DFT results

Li4PbO4 (C2/c, no. 15)
functional: DFT-r2SCAN
formation energy: -1.66 eV per atom